crystal & space group & case & functional & remark & result & experiment \\
\hline
CoFeGdSi$_2$ & I$\bar{4}$m2, no. 119 & - & r2SCAN meta-GGA & - & atomic volume 14.9 A^3/atom & - \\
CuHg2AlS4 & I-4 & - & HSE06 with spin–orbit coupling & - & S$_{undoped}$(900 K) -524 uV/K & - \\
rock-salt CsF & - & - & RPBE & - & shear modulus (isotropic average) 7.67 GPa; polycrystalline Young's modulus E 19.7 GPa; effective isotropic Poisson ratio 0.286; elastic stiffness c11 25.1 GPa; elastic stiffness c12 10.5 GPa; elastic stiffness c13 10.5 GPa & shear modulus 9.61 GPa (NaCl structure, polycrystal, 298 K, Voigt-Reuss-Hill average of single-crystal constants, from single-crystal elastic constants), Young's modulus 25.41 GPa (NaCl structure, polycrystal, 298 K, Voigt-Reuss-Hill average of single-crystal constants, from single-crystal elastic constants), Poisson's ratio 0.323 (NaCl structure, polycrystal, 298 K, Voigt-Reuss-Hill average of single-crystal constants, from single-crystal elastic constants), C11 44.06 GPa (NaCl structure, single crystal, 298 K, adiabatic, ultrasonic), C12 13.8 GPa (NaCl structure, single crystal, 298 K, adiabatic, ultrasonic) \\
Ga$_4$Zn$_3$AgLa$_2$ & P$\bar{4}$m2, no. 115 & - & r2SCAN meta-GGA & - & interband part of Im ε(ω) at a photon energy of 0.5 eV 53; interband part of Im ε(ω) at a photon energy of 0.75 eV 38; interband part of Im ε(ω) at a photon energy of 1 eV 28; interband part of Im ε(ω) at a photon energy of 1.25 eV 22; interband part of Im ε(ω) at a photon energy of 1.5 eV 25; interband part of Im ε(ω) at a photon energy of 2 eV 23 & - \\
VTiO$_4$ & Pca2$_1$, no. 29 & - & HSE06 hybrid DFT & doubtful: the cells may differ in a second way, such as a distortion that only some of them made, so their differences needn't come from the stated change & theoretical largest energy gap near the Fermi level 2.433 eV; theoretical occupied-unoccupied gap 2.433 eV & - \\
Cd0.125Zn0.875O/ZnO on ZnO(10−10) & - & - & HSE06 with spin–orbit coupling & - & E$_c$(second layer) - E$_c$(first layer) 0.269 eV; theoretical E$_g$(first layer) 2.148 eV; theoretical E$_g$(second layer) 2.471 eV & - \\
Bi$_2$Pd$_3$S$_2$ & C2/m, no. 12 & - & HSE06 with spin–orbit coupling & - & lowest principal conductivity over scattering time at 300 K without doping 110 ×10¹⁸ per Ω m s; lowest principal conductivity over scattering time at 600 K without doping 110 ×10¹⁸ per Ω m s; lowest principal conductivity over scattering time at 900 K without doping 110 ×10¹⁸ per Ω m s & - \\
Au2O(SeO3)2 & Pba2 & Cl on O's site, site 2a at 0 0 0.69, in equilibrium with the phases into which the crystal would decompose & r2SCAN+rVV10 with HSE06 band edges & - & defect formation energy ΔH$_D$,q (q = +1, E$_F$ = E$_V$) -0.47 eV; defect formation energy ΔH$_D$,q (q = 0, E$_F$ = E$_V$) 1.43 eV; defect formation energy ΔH$_D$,q (q = -1, E$_F$ = E$_V$) 3.83 eV; defect formation energy ΔH$_D$,q (q = -2, E$_F$ = E$_V$) 7.43 eV & - \\
Y6As5 & C2/m & - & r2SCAN+rVV10 & - & plasma frequency ω$_p$ 2.43 eV; square root of the mean-square Fermi velocity 4.89 ×10⁵ m/s; interconnect figure of merit ρλ 42.0 ×10⁻¹⁶ Ω m²; lowest plasma frequency ω$_p$ 2.31 eV; maximum Drude plasma frequency 2.57 eV; electrical resistivity times electron mean free path (ρ·λ) for transport along the best axis 37.3 ×10⁻¹⁶ Ω m² & - \\
In$_4$CuMg$_5$ & P4/mmm, no. 123 & - & r2SCAN meta-GGA & - & shortest Mg–Cu bond length 2.72 Å; shortest Mg–In bond length 3.13 Å & - \\
Sr2PtZnN & P21/m & - & r2SCAN meta-GGA & - & bulk modulus K 57 GPa & - \\
Ga$_5$Co$_6$Ta & Cmmm, no. 65 & - & r2SCAN meta-GGA & - & net magnetic moment μ 0.00 μB per atom & - \\
Ga$_5$Lu$_3$O$_{12}$ garnet & - & O self-interstitial (O$_\text{i}$), optimal growth conditions for forming the defect & r2SCAN with HSE06 band edges & - & defect formation energy ΔH$_D$,q (q = +2, E$_F$ = E$_V$) 1.93 eV; defect formation energy ΔH$_D$,q (q = +1, E$_F$ = E$_V$) 2.10 eV; defect formation energy ΔH$_D$,q (q = 0, E$_F$ = E$_V$) 3.23 eV; defect formation energy ΔH$_D$,q (q = -1, E$_F$ = E$_V$) 6.69 eV; defect formation energy ΔH$_D$,q (q = -2, E$_F$ = E$_V$) 9.87 eV & - \\
K3P11 & Pbcn & - & r2SCAN+rVV10 & - & modulus of rigidity 5.7 GPa; Young's modulus E 15.2 GPa; Poisson's ratio (μ) 0.34; crystal density 2.05 g/cm3; K 15.1 GPa; universal elastic anisotropy index 0.91 & - \\
HgBi$_2$B$_8$N$_8$ & R$\bar{3}$m, no. 166 & - & vdW-DF3-opt2 & - & net magnetic moment μ 0.00 μB per atom & - \\
As4N6O & Pnnm & - & r2SCAN+D4 & - & atomic volume 15.8 A^3/atom & - \\
Cu$_5$Co$_{13}$Y$_6$ & Amm2, no. 38 & - & r2SCAN meta-GGA & the magnetic order is undecided & net magnetic moment μ 0.66 μB per atom & - \\
Y5SiS4 & I4/m & - & r2SCAN meta-GGA & - & modulus of rigidity 56.9 GPa; Young's modulus E 141 GPa; Poisson's ratio (μ) 0.24; crystal density 4.53 g/cm3; K 89.9 GPa; universal elastic anisotropy index 0.90 & - \\
tetragonal CdSnAs$_2$ (101)/chalcopyrite ZnSnSb$_2$ (101) & - & - & HSE06 hybrid DFT & not checked against measurements & E$_v$(film) - E$_v$(substrate) -0.56 eV; E$_c$(film) - E$_c$(substrate) -0.73 eV & - \\
SnSc$_2$Sb & Cmcm, no. 63 & - & r2SCAN meta-GGA & - & 44 component of the elastic stiffness tensor in Voigt notation 18.8 GPa; 55 component of the elastic stiffness tensor in Voigt notation 71.6 GPa; 66 component of the elastic stiffness tensor in Voigt notation 30.0 GPa & - \\
Pb$_2$K$_2$RbF$_7$ & C2/m, no. 12 & - & r2SCAN meta-GGA & - & convex hull distance ΔE$_{hull}$ 67 meV atom⁻¹; energy of cohesion 3.87 eV/atom; crystal density 4.68 g/cm3; DFT+SOC formation energy -2.622 eV/atom & - \\
ZrWGe & P-62m & - & r2SCAN meta-GGA & - & D(E) averaged from about 0.2 eV below to about 0.2 eV above E$_F$ 1.020 states/eV per atom & - \\
TiZn$_2$ON$_2$ & Cmc2$_1$, no. 36 & Zn vacancy (V$_\text{Zn}$) diffusion, ion charge: 2, path: the easiest & HSE06 on a learned potential's paths & - & migration energy ΔE$_m$ 0.55 eV & - \\
Ge3Si & P3m1 & - & r2SCAN meta-GGA & - & formation energy per atom 0.03 eV/atom & - \\
C8H2Ni2O6 & R-3 & - & r2SCAN+rVV10 & - & average net Bader charge per Ni atom 1.35 e; average net Bader charge per H atom 0.10 e; average net Bader charge per C atom 0.56 e; average net Bader charge per O atom -1.23 e & - \\
Pb2(HF2)F3 & Cmcm & - & r2SCAN+rVV10 & - & V$_{zz}$ at the Pb nucleus -8.66 ×10²¹ V/m²; EFG asymmetry (Pb) 0.25; V$_{zz}$ at the H nucleus 0.95 ×10²¹ V/m²; EFG asymmetry (H) 0.10; modulus of the hydrogen nuclear quadrupole coupling e²Qq/h 0.066 MHz; highest ν$_{NQR}$(H) 0.051 MHz & - \\
NiTi$_3$Si$_3$ & C2/m, no. 12 & - & r2SCAN meta-GGA & - & L* 75; a* (CIELAB colour) 2; CIELAB yellow-blue coordinate b* 1; C*$_{ab}$ 2 & - \\
CdPd$_2$P$_2$O$_8$ & Fddd, no. 70 & - & r2SCAN meta-GGA & - & V$_{zz}$ at the Cd nucleus 7.01 ×10²¹ V/m²; EFG asymmetry (Cd) 0.67; V$_{zz}$ at the P nucleus 0.98 ×10²¹ V/m²; EFG asymmetry (P) 0.24 & - \\
Ca2PdZn3Al4 & P-4m2 & - & r2SCAN meta-GGA & - & interband part of Im ε(ω) at a photon energy of 0.5 eV 74; interband part of Im ε(ω) at a photon energy of 0.75 eV 37; interband part of Im ε(ω) at a photon energy of 1 eV 18; interband part of Im ε(ω) at a photon energy of 1.25 eV 15; interband part of Im ε(ω) at a photon energy of 1.5 eV 15; interband part of Im ε(ω) at a photon energy of 2 eV 17 & - \\
ZrZnSr$_2$S$_5$ & Cmc2$_1$, no. 36 & holes in the valence band & HSE06 with spin–orbit coupling & - & Seebeck coefficient (1e+18 cm⁻³ doping, 300 K) 485 uV/K; Seebeck coefficient (1e+19 cm⁻³ doping, 300 K) 292 uV/K; Seebeck coefficient (1e+20 cm⁻³ doping, 300 K) 136 uV/K & - \\
Ga$_2$In$_2$PdMg$_5$ & P4/mbm, no. 127 & - & r2SCAN meta-GGA & - & average net Bader charge per Mg atom 1.48 e; average net Bader charge per Pd atom -2.72 e; average net Bader charge per In atom -0.50 e; average net Bader charge per Ga atom -1.84 e & - \\
In$_3$YO$_3$ & P2$_1$/m, no. 11 & spin polarization neglected & r2SCAN meta-GGA & - & atomic volume 18.0 A^3/atom & - \\